DFT results

crystal  space group  functional  remark  result
Rh5Bi8  P-1  DFT (r2SCAN)  -  volume of the unit cell (13 atoms) 315.8 Å³; volume per atom 24.29 Å³
trigonal Zr₂PdCu₃Al₂  P3m1  EAM (force field)  -  unit cell volume (8 atoms) 131.8 Å³; volume per atom 16.48 Å³
trigonal TiNbS₂  P3̄m1  DFT-PBE  -  unit cell volume 60.84 Å³; number of atoms in the cell 4
monoclinic yttrium(III) chloride  C2/m  r²SCAN0  -  cell volume V 514.1 Å³; number of atoms in the cell 16
rhombohedral Y₁₄H₃O₁₄F₁₁  R3  DFT (r2SCAN)  -  unit-cell volume (hexagonal axes) 1644 Å³; number of formula units Z 3; volume per atom 13.05 Å³
Mn5V(PO4)6  P1  r²SCAN+U  -  volume of the conventional unit cell 434.5 Å³; number of formula units Z 1; volume per atom 12.07 Å³
3C-elemental silver  -  MEAM (force field)  -  volume of the unit cell 67.56 Å³; number of atoms in the cell 4
monoclinic In₄PAsSb₂  Cm  PET-OMAD-S (machine-learned potential)  -  volume of the unit cell 486.8 Å³; number of formula units Z 2
cubic Mg₃NF₃  Pm3̄m  DFT (r2SCAN)  -  conventional cell volume (7 atoms) 73.70 Å³; volume per atom 10.53 Å³
orthorhombic InAl₂NP₂  Imm2  DFT-PBEsol  -  cell volume V 218.1 Å³; number of atoms in the cell 12; volume per atom 18.17 Å³
HoCoGa3Ge  I4mm  r²SCAN+rVV10  -  volume of the conventional unit cell 403.7 Å³; number of formula units Z 4
Ba5CaSr2Ta4O18  P-6  DFT (r2SCAN)  -  unit-cell volume 489.3 Å³; number of atoms in the cell 30
hexagonal HfV₂N₃  P6̄m2  PET-MAD-S 1.6 (machine-learned potential)  -  unit-cell volume 114.2 Å³; number of formula units Z 2
LaFe2Si2  I4/mmm  PET-MAD-S 1.6 (machine-learned potential)  -  volume of the unit cell (Z = 2) 164.8 Å³
orthorhombic SrCdAsI  Pmm2  SevenNet-l3i5+D3(BJ) (machine-learned potential)  doubtful: it relaxed to a cell whose proportions differ from the given one's by over 8%  unit cell volume (Z = 1) 158.9 Å³; volume per atom 39.72 Å³
trigonal Ba₃PdNb₂O₉  P3̄m1  DFT (r2SCAN)  -  volume of the unit cell 213.0 Å³; number of atoms in the cell 15
orthorhombic La₂SnO₅  Pnma  DFT (r2SCAN)  -  cell volume 524.2 Å³; number of atoms in the cell 32
stannite Cu2HgSiTe4  I-42m  r²SCAN+rVV10  -  cell volume V 440.6 Å³; number of atoms in the cell 16
rocksalt yttrium antimonide  Fm3̄m  DFT (r2SCAN)  -  conventional cell volume 239.7 Å³; number of atoms in the cell 8
tetragonal ordered Hf₀.₅Ti₀.₅NiSi  P4̄m2  DFT-PBEsol  -  volume of the conventional unit cell 88.94 Å³; number of atoms in the cell 6; volume per atom 14.82 Å³
rhombohedral Y₃MoO₆  R3̄  r²SCAN+U  -  unit cell volume (hexagonal axes) 853.2 Å³; number of atoms in the cell 60
monoclinic La₂YLuO₆  P2₁/c  MACE-MPA-0 (machine-learned potential)  -  volume of the unit cell (Z = 2) 301.3 Å³
tetragonal SrRh₂P₂  I4/mmm  DFT (r2SCAN)  -  unit-cell volume 184.6 Å³; number of formula units Z 2; volume per atom 18.46 Å³
triclinic Ag₆Mo₁₀O₃₃  P1̄  r²SCANh  -  conventional cell volume (Z = 1) 651.7 Å³